Computed values

MACE-MPA-0 (machine-learned potential) gives Pd2 Ta1 in Cmcm (+0.8% (001) biaxial strain) (remark: doubtful) an energy relative to the unstrained structure of 2.874 meV per atom and an average in-plane stress (tensile positive) of 3.512 GPa.
DFT (PBEsol) predicts that ZnSnF6 in R-3 (-3% biaxial strain in the (0001) plane) has an energy relative to the unstrained structure of 1.987 meV per atom and an average in-plane stress (tensile positive) of -0.836 GPa.
PET-OMat-S (machine-learned potential) gives In1 La1 S2 in R-3m (+3% biaxial strain in (0001), no Poisson relaxation) an energy relative to the unstrained structure of 15.04 meV per atom and an average in-plane stress (tensile positive) of 2.622 GPa.
WC gives Nowotny–Juza lithium zinc arsenide (uniaxial strain ε = +1% along [110]) an energy relative to the unstrained structure of 0.482 meV per atom and a uniaxial stress σ (positive in tension) of 1.070 GPa.
SCAN+rVV10 predicts that Cs2SiS3 in C2/m (-1.5% uniaxial strain along [010]) has an energy relative to the unstrained structure of 0.982 meV per atom and a uniaxial stress σ (positive in tension) of -0.626 GPa.
DFT (PBEsol) gives CaY2SnO6 in R3 (+4.5% biaxial strain in the (10-10) plane) an energy relative to the unstrained structure of 33.95 meV per atom and an average in-plane stress (tensile positive) of 8.554 GPa.
DFT (r2SCAN) predicts that InGaBP3 in P3m1 (-1% biaxial strain in the (0001) plane) has an energy relative to the unstrained structure of 2.290 meV per atom and an average in-plane stress (tensile positive) of -1.869 GPa.
SevenNet-0 (machine-learned potential) gives Ni3 Sb2 in Ibam (+2% (001) biaxial strain) an energy relative to the unstrained structure of 5.161 meV per atom and an average in-plane stress (tensile positive) of 2.508 GPa.
DFT (LDA) gives lead tetroxide (Pb3O4) in Pbam (+1.5% (100) biaxial strain) an energy relative to the unstrained structure of 3.209 meV per atom and an average in-plane stress (tensile positive) of 2.255 GPa.
CHGNet 0.3.0 (machine-learned potential) gives As2 Rh2 Sr1 in I4/mmm (uniaxial strain ε = +3.6% along [001]) an energy relative to the unstrained structure of 2.613 meV per atom and a uniaxial stress σ (positive in tension) of 1.138 GPa.
PET-OMat-S (machine-learned potential) predicts that Sr3Mg2Ag2Bi4 in P-3m1 (-2.4% biaxial strain in the (0001) plane) has an energy relative to the unstrained structure of 10.48 meV per atom and an average in-plane stress (tensile positive) of -2.243 GPa.
PET-MAD-S 1.6 (machine-learned potential) gives Cu7PtAu in Imm2 (+1.6% biaxial strain in the (100) plane) an energy relative to the unstrained structure of 4.706 meV per atom and an average in-plane stress (tensile positive) of 3.722 GPa.
SOGGA gives Cd3 Hg1 Se2 Te2 in R3m (-3% biaxial strain in (10-10), no Poisson relaxation) an energy relative to the unstrained structure of 20.67 meV per atom and an average in-plane stress (tensile positive) of -3.591 GPa.
DFT (r2SCAN) predicts that Ni4SiGe3 in Pm (-1.5% biaxial strain in the (010) plane) (remark: doubtful) has an energy relative to the unstrained structure of 3.963 meV per atom.
PET-OMat-S (machine-learned potential) predicts that Hf1 N1 Zr2 in Immm (+1.5% (001) biaxial strain) has an energy relative to the unstrained structure of 7.672 meV per atom and an average in-plane stress (tensile positive) of 4.425 GPa.
DFT (PBEsol) predicts that rutile GeO2 in P42/mnm (+5.4% shear strain between [001] and [100]) has an energy relative to the unstrained structure of 12.12 meV per atom and a shear stress component of 7.593 GPa.
DFT (r2SCAN) gives Al1 Ga2 N4 Sc1 in P-4m2 (-1% (110) biaxial strain) an energy relative to the unstrained structure of 1.775 meV per atom and an average in-plane stress (tensile positive) of -2.312 GPa.
DFT (PBEsol) predicts that Ag1 F6 Ga1 Sn1 in P3 (+3% biaxial strain in (0001), no Poisson relaxation) has an energy relative to the unstrained structure of 6.932 meV per atom and an average in-plane stress (tensile positive) of 2.483 GPa.
CHGNet 0.3.0 (machine-learned potential) predicts that Ge3 V5 in P6_3/mcm (+1.5% (0001) biaxial strain) has an energy relative to the unstrained structure of 3.393 meV per atom and an average in-plane stress (tensile positive) of 2.595 GPa.
DFT (PBEsol) gives Ca6SnSiO2 in P4/mmm (+1.2% biaxial strain in the (110) plane) an energy relative to the unstrained structure of 2.295 meV per atom and an average in-plane stress (tensile positive) of 1.583 GPa.
PET-OMat-S (machine-learned potential) gives Ga1 Mg2 N4 P1 in Pmn2_1 (+0.8% (001) biaxial strain) an energy relative to the unstrained structure of 1.466 meV per atom and an average in-plane stress (tensile positive) of 2.563 GPa.
DFT (PBEsol) predicts that Cu1 Ir1 Mo4 Ta1 W1 in Pmm2 (+1% (010) biaxial strain) has an energy relative to the unstrained structure of 5.113 meV per atom and an average in-plane stress (tensile positive) of 5.326 GPa.
PET-OMAD-S+D3(BJ) (machine-learned potential) gives TeSe3O8 in Pm (+2% uniaxial strain along [010], other dimensions held) an energy relative to the unstrained structure of 2.221 meV per atom and a uniaxial stress σ (positive in tension) of 2.495 GPa.
PET-OMat-S+D3(BJ) (machine-learned potential) gives Ga6AlBN4As4 in P1 (+3% biaxial strain in the (001) plane, other dimensions held) an energy relative to the unstrained structure of 20.02 meV per atom and an average in-plane stress (tensile positive) of 6.340 GPa.
DFT (PBEsol) predicts that barium germanate (BaGeO3) in R-3 (-0.5% (11-20) biaxial strain) has an energy relative to the unstrained structure of 0.349 meV per atom and an average in-plane stress (tensile positive) of -0.800 GPa.
rVV10 predicts that Br1 Cl1 N1 in P-1 (+2.4% (100) biaxial strain) has an energy relative to the unstrained structure of 1.362 meV per atom and an average in-plane stress (tensile positive) of 0.324 GPa.
DFT (PBEsol) predicts that Ag1 As1 Cs2 in Cmcm (+3% (001) biaxial strain) has an energy relative to the unstrained structure of 6.056 meV per atom and an average in-plane stress (tensile positive) of 0.866 GPa.
SevenNet-l3i5 (machine-learned potential) predicts that F8 Si1 Sr2 in C2/m (uniaxial strain ε = +3% along [001]) has an energy relative to the unstrained structure of 3.892 meV per atom and a uniaxial stress σ (positive in tension) of 2.720 GPa.
PET-OMat-S (machine-learned potential) predicts that Al3 Cu2 in P-3m1 (+1.6% biaxial strain in (10-10), no Poisson relaxation) has an energy relative to the unstrained structure of 5.237 meV per atom and an average in-plane stress (tensile positive) of 3.360 GPa.
rev-vdW-DF2 predicts that h-BN in P63/mmc (+1.5% shear strain between [0001] and [1-100]) has an energy relative to the unstrained structure of 0.028 meV per atom and a shear stress component of 0.081 GPa.
DFT (r2SCAN) gives Cu4Zr2Te5S in Cm (+4.5% biaxial strain in the (001) plane, other dimensions held) an energy relative to the unstrained structure of 33.26 meV per atom and an average in-plane stress (tensile positive) of 4.445 GPa.
DFT (LDA) gives Al3 In1 N5 Sc1 in R3m (uniaxial strain ε = -2.4% along [0001]) an energy relative to the unstrained structure of 7.045 meV per atom and a uniaxial stress σ (positive in tension) of -7.813 GPa.